Simulation summary

When AlCo₂Ni (I4̄m2) is calculated with r2SCAN, the unit cell volume is 91.36 Å³, the number of formula units Z is 2 and the volume per atom is 11.42 Å³.

We ran SevenNet-0 (machine-learned potential) on AlGaIn₂S₆ (R3) and found that its unit cell volume (hexagonal axes) is 615.4 Å³, its number of atoms in the cell is 30 and its volume per atom is 20.51 Å³.

When BiCrO3 (I-42d) is calculated with r²SCAN+U, the unit cell volume is 505.2 Å³ and the number of atoms in the cell is 40.

We ran r²SCAN+rVV10 on LiP₃ (Cmcm) and found that its unit cell volume (16 atoms) is 308.2 Å³.

When FeOSc₃ (Pm3̄m) is calculated with MACE-MPA-0 (machine-learned potential), the unit cell volume (5 atoms) is 87.53 Å³.

We ran r2SCAN on Be₂CsF₅ (P4₁32) and found that its unit cell volume is 492.5 Å³ and its number of formula units Z is 4.

When rocksalt GeTe is calculated with PBEsol0, the unit cell volume is 204.9 Å³ and the number of formula units Z is 4.

When GeMo₄Si (I422) is calculated with PET-MAD-S 1.6 (machine-learned potential), the unit cell volume is 177.0 Å³, the number of formula units Z is 2 and the volume per atom is 14.75 Å³.

When K4Ca2Co9Ni4Sb (I4/mcm) is calculated with r2SCAN, the unit cell volume is 1646 Å³, the number of atoms in the cell is 80 and the volume per atom is 20.58 Å³.

We ran rev-vdW-DF2 on As₃O₂S₃ (I4/mmm) and found that its unit cell volume (32 atoms) is 519.8 Å³ and its volume per atom is 16.24 Å³.

We ran PET-OMat-S (machine-learned potential) on CMgMoTi (P6₃mc) and found that its unit cell volume (8 atoms) is 118.0 Å³ and its volume per atom is 14.75 Å³.

We ran HSEsol on alpha-MoNa₂O₄ and found that its unit cell volume (Z = 8) is 735.3 Å³ and its volume per atom is 13.13 Å³.

When AuPd₅Sn₂ (Pbam) is calculated with r2SCAN, the unit cell volume is 262.4 Å³ and the number of formula units Z is 2.

We ran r2SCAN on Cd₂SSe (I4₁/amd) and found that its unit cell volume is 346.1 Å³ and its number of formula units Z is 4.

When MAX-phase CGaTa₂ is calculated with r2SCAN, the unit cell volume is 113.3 Å³, the number of atoms in the cell is 8 and the volume per atom is 14.16 Å³.

We ran PBEsol on dolomite-type C₂CdMgO₆ and found that its unit cell volume (hexagonal axes) is 308.5 Å³, its number of atoms in the cell is 30 and its volume per atom is 10.28 Å³.

We ran r2SCAN on AuNb (P4/nmm) and found that its unit cell volume (4 atoms) is 70.73 Å³.

We ran SevenNet-0 (machine-learned potential) on AuGa (Pnma) (remark: doubtful: it relaxed to a cell whose proportions differ from the given one's by over 8%) and found that its unit cell volume (Z = 4) is 148.7 Å³.

We ran PBEsol on TiRu7 (Cmm2) and found that its unit cell volume is 216.3 Å³ and its number of atoms in the cell is 16.

We ran PBEsol on As₂Ca₃Hg₃P (P6̄2m) and found that its unit cell volume (Z = 1) is 206.8 Å³.

When Sr2Cu7O9 (P42/mmc) is calculated with HSE06, the unit cell volume (36 atoms) is 412.6 Å³.

We ran r2SCAN on IrRuSi₂Y (I4̄m2) and found that its unit cell volume is 164.5 Å³ and its number of atoms in the cell is 10.

We ran PBE on fcc Ru and found that its unit cell volume is 55.23 Å³ and its number of atoms in the cell is 4.

We ran PBEsol on BiNbO₆Sr₂ (I4/m) and found that its unit cell volume is 292.2 Å³ and its number of formula units Z is 2.